The (10-10) facet of Ca5Nb4O15 (calcium niobium oxide) [P-3c1] was studied in r2SCAN meta-GGA, where its surface energy equals 1.1 J/m2. Within HISS, the (110) facet of Ra2LuMoO6 (radium lutetium molybdenum oxide) [Fm-3m] (film thickness 8.9 Å) (remark: doubtful: it includes the strain energy of another functional's geometry) is found to have a surface energy of 1.1 J/m2. The (10-17) facet of NaPrTe2 (sodium praseodymium telluride) [R-3m] was studied in r2SCAN+rVV10, where its surface energy equals 0.5 J/m2. Within r2SCAN meta-GGA, the (11-20) surface of In2SeS [R3m] is found to have a surface energy of 0.7 J/m2. Within r2SCAN+rVV10, the (110) facet of KCaNb2O6 (potassium calcium niobium oxide) [Cmmm] (remark: perhaps lowered by a distortion) is found to have a surface energy of 1.3 J/m2. The (11-1) facet of CaFeSi2O6 hedenbergite was studied in r2SCAN meta-GGA, where its surface energy equals 1.1 J/m2. Within r2SCAN meta-GGA, the (01-2) surface of Bi6ThO12 [P1] (remark: may be polar) is found to have a surface energy of 0.7 J/m2. The (103) facet of TlCu4S3 (thallium copper sulfide) [P4/mmm] was studied in r2SCAN meta-GGA (remark: perhaps lowered by a distortion), where its surface energy equals 0.2 J/m2. The (100) surface of NiCd [P4/mmm] (no spin) was studied in r2SCAN meta-GGA, where its surface energy equals 1.4 J/m2. Within r2SCAN meta-GGA, the (001) facet of La2(HPO3)3·H2O [C2/c] (top layer H, then O) is found to have a surface energy of 0.3 J/m2. Within r2SCAN meta-GGA, the (101) surface of SrCa4O5 [C2/m] is found to have a surface energy of 0.7 J/m2. The (100) surface of Al2BP2As [I-4m2] (5.5 Å film) was studied in r2SCAN+D4+SOC, where its surface energy equals 1.1 J/m2. Within HSE06 hybrid DFT, the (110) facet of Ru2Ni2Cu intermetallic [I4/mmm] (film thickness 3.7 Å) (remark: doubtful: it includes the strain energy of another functional's geometry) is found to have a surface energy of 2.4 J/m2. The (001) facet of epsilon-Cu3Sb was studied in r2SCAN meta-GGA, where its surface energy equals 0.3 J/m2. The (100) surface of CsAgCdTe2 [Pnma] was studied in r2SCAN+rVV10, where its surface energy equals 0.4 J/m2. The (01-12) facet of Hf5Tl2C3 (hafnium thallium carbide) [R-3m] was studied in r2SCAN meta-GGA, where its surface energy equals 1.9 J/m2. Within r2SCAN meta-GGA, the (110) facet of CeCr2Al20 intermetallic [Fd-3m] (top layer a half-occupied layer of CrAl, then 2 Al) is found to have a surface energy of 1.2 J/m2. Within DFT (PBEsol), the (100) surface of YbNi2B2C [I4/mmm] (5.2 Å film) is found to have a surface energy of 2.4 J/m2. The (10-11) surface of AgCrS2 [R3m] was studied in r2SCAN meta-GGA, where its surface energy equals 0.7 J/m2. Within r2SCAN meta-GGA, the (001) facet of BiGaO4 (bismuth gallium oxide) [P2/c] is found to have a surface energy of 1.1 J/m2. Within r2SCAN meta-GGA, the (110) surface of Pb4Zr3TiO12 [P1] (remark: perhaps lowered by a distortion) is found to have a surface energy of 1.0 J/m2. Within PET-MAD-S 1.6+D3(BJ) (machine-learned potential), the (11-20) facet of SrBi2O6 (strontium bismuth oxide) [P-31m] (film thickness 8.4 Å) is found to have a surface energy of 1.2 J/m2. Within r2SCAN+U, the (021) facet of Mg8Ni15PdO24 (magnesium nickel palladium oxide) [Cmm2] is found to have a surface energy of 2.2 J/m2. The (01-18) facet of Ti5Si2N3 [R-3m] was studied in r2SCAN meta-GGA, where its surface energy equals 2.0 J/m2.